| Crystal | Space group | Case | Method | Grain-interior phonon thermal conductivity parallel to a at 100 nm grain size [W/m-K] | Intragrain lattice thermal conductivity along b for a grain size of 100 nm [W/m-K] | Single-grain lattice thermal conductivity κ_l (c axis, 100 nm grain) [W/m-K] |
|---|---|---|---|---|---|---|
| CsIO₃ (cesium iodate) | R3m | at T = 300 K | r²SCAN | 1.0 | 1.0 | 0.85 |
| N2 S3 Y4 | C2/m | at T = 600 K | r²SCAN | 2.3 | 4.9 | 2.5 |
| Y2Be2GeO7 | P-421m | at 600 K | r²SCAN | 2.4 | 2.4 | 2.3 |
| Bi1 Si1 Te3 | R-3 | at T = 300 K | r²SCAN+rVV10 | 1.8 | 1.8 | 0.42 |